[an independent-particle absorption spectrum (r2SCAN, shifted to G0W0's gap)] perovskite caesium calcium hydride, gap: G0W0, wavelength: 589, thickness: 500: Abbe number = 38.4
[an independent-particle absorption spectrum (r2SCAN, shifted to HSE06's gap)] cubic Cs2LiBiF6 (space group No. 225), gap: HSE06, wavelength: 589, thickness: 500: Abbe number = 48.8